Simulation summary

* ZnGa2O4 in Imma: r2SCAN meta-GGA vibrational entropy (50 K) 4.9 J/(mol K), vibrational entropy (100 K) 25.2 J/(mol K), vibrational entropy (200 K) 77.0 J/(mol K), vibrational entropy (298 K) 124.6 J/(mol K), vibrational entropy (600 K) 229.6 J/(mol K), vibrational entropy (1000 K) 314.3 J/(mol K)
* Li3HoSb2 in P-3m1: r2SCAN meta-GGA (remark: 4f levels left out) energy above hull 0.0 meV/atom, states at Fermi level 0.011 per eV per atom, unenhanced Sommerfeld coefficient 0.18 mJ/(mol K²), density 5.64 g/cm³, formation energy with spin-orbit coupling -0.959 eV/atom
* Ru3Cu in Pmmm: PBEsol+DMFT electronic heat capacity coefficient γ 13.392 mJ/(mol K²)
* LaNi2SbAs in Cmcm: PBEsol+DMFT electronic heat capacity coefficient γ 5.570 mJ/(mol K²)
* FeSn with Co substituted for 1 of the 12 Fe atoms: r2SCAN meta-GGA volume change on forming from the elements -6.48 %, heat of formation 0.0072 eV/atom, energy above competing phases 0.0266 eV/atom
* YCu2As2O4Se2 in C2/m: r2SCAN meta-GGA energy above hull 82 meV/atom, cohesive energy 4.53 eV/atom, states at Fermi level 0.23 per eV per atom, unenhanced Sommerfeld coefficient 5.9 mJ/(mol K²), density 5.37 g/cm³
* TiTaB3 in Cmcm: r2SCAN meta-GGA energy above hull 16 meV/atom, cohesive energy 7.25 eV/atom, states at Fermi level 0.15 per eV per atom, unenhanced Sommerfeld coefficient 1.70 mJ/(mol K²), density 9.02 g/cm³, formation energy with spin-orbit coupling -1.008 eV/atom
* Lu2HfIr3 in P4/mmm: r2SCAN meta-GGA energy above hull 2 meV/atom, cohesive energy 7.09 eV/atom, states at Fermi level 0.37 per eV per atom, unenhanced Sommerfeld coefficient 5.22 mJ/(mol K²), density 16.75 g/cm³, formation energy with spin-orbit coupling -1.018 eV/atom